Task: estimate the optB86b-vdW result for monoclinic AgGaP2S6 in No. 5.
Answer: conventional cell volume (20 atoms) 412.0 Å³ and volume per atom 20.60 Å³

Task: estimate the DFT (PBE) result for hexagonal PbBeSiO4 in No. 173.
Answer: cell volume 182.1 Å³ and number of formula units Z 2

Q: What does DFT (PBEsol) give for orthorhombic LaCrSi2 in No. 63 (remark: not the ground state)?
A: The volume of the unit cell (16 atoms) is 292.7 Å³.

Q: What does r²SCAN+rVV10 give for tetragonal Pb3S2Te in No. 139?
A: The volume of the unit cell (12 atoms) is 348.8 Å³.

Q: What does r2SCAN meta-GGA give for orthorhombic Pt2RhSb in No. 65?
A: The cell volume is 131.0 Å³ and the number of formula units Z is 2.

Task: estimate the revTPSS result for TiPdGe in Pnma.
Answer: unit-cell volume 182.6 Å³ and number of atoms in the cell 12

Task: estimate the PET-OMat-S (machine-learned potential) result for Ge2Sb2Se5 in Cm.
Answer: conventional cell volume (Z = 2) 490.1 Å³ and volume per atom 27.23 Å³

Q: What does PET-OMat-S+D3(BJ) (machine-learned potential) give for orthorhombic BaV2O6 in No. 55 (remark: doubtful: it relaxed to a cell whose proportions differ from the given one's by over 8%)?
A: The volume of the conventional unit cell (Z = 2) is 233.6 Å³.

Task: estimate the PET-MAD-S 1.6 (machine-learned potential) result for GeH in P42/mmc (remark: doubtful: it relaxed to a cell whose proportions differ from the given one's by over 8%).
Answer: cell volume V (4 atoms) 47.60 Å³

Task: estimate the DFT (PBEsol) result for β-CsCl.
Answer: cell volume V (Z = 4) 328.4 Å³ and volume per atom 41.05 Å³

Q: What does r2SCAN meta-GGA give for RbAlMo2O8 in R-3?
A: The unit cell volume (hexagonal axes) is 580.0 Å³ and the number of formula units Z is 3.

Q: What does DFT-LDA give for orthorhombic HgCd4Se4Te in No. 44?
A: The volume of the unit cell is 576.1 Å³ and the number of formula units Z is 2.